Simulation summary

With PET-OMat-S (machine-learned potential), we obtain for cubic Zr2CaBaO6 (Fm-3m) a unit cell volume of 587.5 Å³ and a number of formula units Z of 4.

With r²SCAN, we obtain for hexagonal SnGeTeSe (P63mc) a unit cell volume of 239.3 Å³, a number of formula units Z of 2 and a volume per atom of 29.91 Å³.

With GFN1-xTB (tight binding), we obtain for rhombohedral ordered Sn0.25Ge0.75 (R-3m) a unit cell volume (hexagonal axes) of 632.3 Å³ and a number of atoms in the cell of 24.

With optB86b-vdW, we obtain for CsSnAs (P63mc) a unit cell volume of 213.3 Å³ and a number of formula units Z of 2.

Calculations on orthorhombic NiNbZr7 (Fmm2) with HSE06 yield a unit cell volume of 750.9 Å³ and a number of atoms in the cell of 36.

With r²SCAN, we obtain for hexagonal Ti4SiN3 (P63/mmc) a unit cell volume (16 atoms) of 174.2 Å³.

Calculations on tetragonal TiHf2N3 (I4/mmm) with SevenNet-0 (machine-learned potential) yield a unit cell volume (Z = 2) of 133.2 Å³ and a volume per atom of 11.10 Å³.

Calculations on marcasite-type RuP2 (Pnnm) with HSEsol yield a unit cell volume (Z = 2) of 84.18 Å³ and a volume per atom of 14.03 Å³.